formula  space group  system  method  remark  result  lab value
CuZnSrGe<sub>2</sub>  #119  -  DFT (r2SCAN)  -  density of states within about 0.2 eV of the Fermi level 0.217 states/eV per atom; Drude plasma energy (mean over directions) 4.735 eV; Drude plasma energy (in the basal plane) 5.013 eV; Drude plasma energy (along c) 4.123 eV; resistivity times mean free path, ρλ (mean over directions) 19.41 10⁻¹⁶ Ω m²; resistivity times mean free path, ρλ (in the basal plane) 17.86 10⁻¹⁶ Ω m²  -
Zr<sub>2</sub>Ce<sub>5</sub>O<sub>12</sub>  #12  -  hybrid DFT (HSE06)  -  sizes of the largest moments within atomic spheres (Ce) 0.94 μB  -
SnAgCuBeTe<sub>4</sub>  #82  -  DFT (r2SCAN)  doubtful: the gap is so narrow that the bands may be inverted  electron effective mass 0.19 m_e  -
AlPd<sub>3</sub>  #221  in the unit cell of Pd<sub>3</sub>In  hybrid DFT (HSE06)  -  computed band gap 0.00 eV  -
La6Bi2AsSe3  C2/m  -  r2SCAN+rVV10  -  quadrupole coupling size (As) 10.0 MHz; highest NQR line (As) 5.05 MHz  -
Ta<sub>2</sub>Ba<sub>5</sub>O<sub>10</sub>  #5  -  DFT (r2SCAN)  -  shear modulus 51 GPa; Young's modulus 128 GPa  -
La(CO<sub>3</sub>)F (lanthanum fluorocarbonate)  #189  missing O atom, 3g site at (0.42, 0, 0.5)  r2SCAN with HSE06 band edges  The perfect crystal gains by a distortion that a defect or a carrier set off in another calculation, so it is probably unstable at 0 K, and these numbers are for the undistorted form  transition level above valence band (-1/-2) 5.84 eV; transition level below conduction band (-1/-2) 1.00 eV  -
SrCa2F6  I4/mmm  -  DFT (r2SCAN)  -  strongest infrared line 240 cm-1; strongest infrared line's intensity 1469 km/mol; total infrared intensity 2288 km/mol; highest polar longitudinal frequency 449 cm-1  -
HfMnSi  Pnma  (100) surface, ending in Hf over Hf and, on the other side, ending in Mn over Si  DFT (r2SCAN)  -  mean surface energy 2.55 J/m²; mean tensile surface stress averaged over directions 1.4 N/m  -
CoFe<sub>2</sub>Ti<sub>3</sub>  #8  -  MACE-MPA-0 (machine-learned potential)  -  bulk modulus 153 GPa  -
rhombohedral Al<sub>2</sub>O<sub>3</sub>(0001)/cubic RuAl(111) interface  -  -  r2SCAN+rVV10  an idealized interface; this method failed its lab check  inverse interface capacitance with relaxed ions -0.9 m²/F; added equivalent oxide thickness with relaxed ions -0.3 Å  -
CoSO4  Cmcm  (110) surface, ending in O over S and 2 O  r2SCAN+U  -  outer atoms move out from slab middle (O) -0.06 Å  -
MnZnNa<sub>2</sub>O<sub>4</sub>  #10  -  r2SCAN+U  -  distance to the next valence band of its spin 0.12 eV  -
SnInPd<sub>2</sub>Sr  #129  -  DFT (r2SCAN)  -  mean Bader basin volume (Sr) 19.8 Å³; mean Bader basin volume (Pd) 24.8 Å³; mean Bader basin volume (In) 23.3 Å³; mean Bader basin volume (Sn) 24.0 Å³  -
GaPdTa  #216  -  DFT (r2SCAN)  -  formation energy -0.28 eV/atom  -
MnCuTe<sub>4</sub>  #10  -  r2SCAN+rVV10  -  field gradient Vzz (Cu) 1.17 ×10²¹ V/m²; field gradient's asymmetry (Cu) 0.55; quadrupole coupling size (Cu) 6.24 MHz; highest NQR line (Cu) 3.27 MHz; field gradient Vzz (Mn) 0.77 ×10²¹ V/m²; field gradient's asymmetry (Mn) 0.99  -
In4HgSeTe2  P2/m  at 1 GPa  DFT (r2SCAN)  -  lowest optical phonon at the zone centre (negative if imaginary) 31.63 cm⁻¹  -
La<sub>4</sub>O<sub>3</sub>N  #65  -  DFT (r2SCAN)  -  daylight through a 10 nm film 86 %; width of hyperbolic range 0.00 eV; mean interband ε2 from 800 to 2500 nm 2.3  -
Np<sub>2</sub>FrF<sub>8</sub>  #12  -  r2SCAN+U  -  site moments (Np) 3.09 μB  -
(11-20)-oriented In<sub>4</sub>HgP<sub>4</sub>S surface  #160  8.3 Å thin film  N12-SX  -  computed smallest direct gap 2.172 eV  -
Hf3TiPt4  Pm  -  DFT (r2SCAN)  -  states at Fermi level with spin-orbit coupling 0.55 per eV per atom; cohesive energy with spin-orbit coupling 6.55 eV/atom  -
GaZn<sub>2</sub>Ba<sub>8</sub>  #12  -  DFT (r2SCAN)  -  states at the Fermi level per eV per atom of its element (Ba 5d) 0.90; states at the Fermi level per eV per atom of its element (Zn 3d) 0.004; states at the Fermi level per eV per atom of its element (Ga 4s) 0.024; states at the Fermi level per eV per atom of its element (Ga 4p) 0.84  -
Ti3O3N2  Cmcm  (010) surface, ending in 2 O over 2 Ti, from the bulk band edges  DFT (r2SCAN)  -  surface ionization energy 6.69 eV  -
hexagonal lanthana  -  H–O defect pair (H<sub>i</sub>–O<sub>i</sub>)  PBE0  the host may rearrange around H_i–O_i(-3); H_i–O_i(-3) may not be converged  transition level above valence band (-1/-3) 4.06 eV  -
In<sub>3</sub>Cu<sub>2</sub>La<sub>2</sub>  #12  -  DFT (r2SCAN)  -  states at the Fermi level 0.52 per eV per atom  -
Ga<sub>2</sub>SrAs<sub>2</sub>  #14  -  r2SCAN+rVV10  -  density 5.24 g/cm³; energy above competing phases 33 meV/atom; cohesive energy 3.58 eV/atom  Ga2SrAs2 (monoclinic, P2/m): density 5.175 g/cm³ (200 K, X-ray density)
Pt12Zn3Ga  P4/mmm  -  DFT (r2SCAN)  -  reflectance (450 nm) 62 %; reflectance (550 nm) 67 %; reflectance (633 nm) 59 %; reflectance (650 nm) 58 %  -
SrSe3  P-421m  -  hybrid DFT (HSE06)  -  computed band gap 2.02 eV  -
PbTl<sub>2</sub>Mg  #129  -  hybrid DFT (HSE06)  -  computed band gap 0.00 eV  -
UO<sub>2</sub>Cl<sub>2</sub> (uranyl chloride)  #62  S-for-Cl substitution  r2SCAN with HSE06 band edges  -  zero phonon line (hole capture at charge -1) 2.11 eV; relaxation energy (hole capture at charge -1) 0.64 eV; mean phonon energy (hole capture at charge -1) 45 meV; lower bound on the Huang Rhys factor (hole capture at charge -1) 14.4; classical barrier to nonradiative capture (hole capture at charge -1) 0.84 eV; emission peak if radiative (hole capture at charge -1) 1.47 eV  -
Y2Si  I4/mmm  -  DFT (r2SCAN)  -  volume 25.4 Å³/atom  -
Cu<sub>4</sub>PtAl  #216  in the unit cell of MgPtCu<sub>4</sub>  MS1  -  computed band gap 0.00 eV  -